{"formula": "Ti-Pd-Zn compound Ti2PdZn3", "sg": "Fmmm, #69", "xc": "r2SCAN meta-GGA", "E_hull [meV atom⁻¹]": 54, "cohesive energy per atom [eV per atom]": 3.33, "density of states at the Fermi energy [per eV per atom]": 0.69, "γ_bare [mJ/(mol K²)]": 9.78, "volumetric mass density [g/cm³]": 7.43}
{"formula": "V2Ru2Ge", "sg": "R-3m", "xc": "r2SCAN meta-GGA", "E_hull [meV atom⁻¹]": 6, "cohesive energy per atom [eV per atom]": 5.58, "density of states at the Fermi energy [per eV per atom]": 0.44, "γ_bare [mJ/(mol K²)]": 5.25, "volumetric mass density [g/cm³]": 9.44}
{"formula": "BaZrZn4", "sg": "P6/mmm", "xc": "r2SCAN meta-GGA", "E_hull [meV atom⁻¹]": 0.0, "cohesive energy per atom [eV per atom]": 2.58, "density of states at the Fermi energy [per eV per atom]": 0.56, "γ_bare [mJ/(mol K²)]": 7.86, "volumetric mass density [g/cm³]": 6.11}
{"formula": "Mg-Ta-Co-Ru compound MgTaCoRu", "sg": "F-43m, #216", "xc": "r2SCAN meta-GGA", "E_hull [meV atom⁻¹]": 38, "cohesive energy per atom [eV per atom]": 5.41, "density of states at the Fermi energy [per eV per atom]": 0.18, "γ_bare [mJ/(mol K²)]": 1.68, "volumetric mass density [g/cm³]": 10.6, "DFT+SOC formation energy [eV per atom]": -0.241}
{"formula": "Sr-Ga-Al compound Sr3Ga2Al4", "sg": "P-6m2, #187", "xc": "r2SCAN meta-GGA", "E_hull [meV atom⁻¹]": 20, "cohesive energy per atom [eV per atom]": 3.21, "density of states at the Fermi energy [per eV per atom]": 0.35, "γ_bare [mJ/(mol K²)]": 7.38, "volumetric mass density [g/cm³]": 3.45}
{"formula": "Nb-Ni-Sn compound NbNi9Sn2", "sg": "P4/mmm, #123", "xc": "r2SCAN meta-GGA", "E_hull [meV atom⁻¹]": 1, "cohesive energy per atom [eV per atom]": 4.75, "density of states at the Fermi energy [per eV per atom]": 0.35, "γ_bare [mJ/(mol K²)]": 9.7, "volumetric mass density [g/cm³]": 9.60, "DFT+SOC formation energy [eV per atom]": -0.184}
{"formula": "Ba-Ca-Pd compound BaCa3Pd", "sg": "Pm-3m, #221", "xc": "r2SCAN meta-GGA", "E_hull [meV atom⁻¹]": 21, "cohesive energy per atom [eV per atom]": 2.79, "density of states at the Fermi energy [per eV per atom]": 0.75, "γ_bare [mJ/(mol K²)]": 8.85, "volumetric mass density [g/cm³]": 3.09}
{"formula": "PbYb2AlF9", "sg": "P-1", "xc": "r2SCAN meta-GGA", "E_hull [meV atom⁻¹]": 48, "cohesive energy per atom [eV per atom]": 5.09, "density of states at the Fermi energy [per eV per atom]": 0.99, "γ_bare [mJ/(mol K²)]": 30.4, "volumetric mass density [g/cm³]": 6.75, "DFT+SOC formation energy [eV per atom]": -3.676}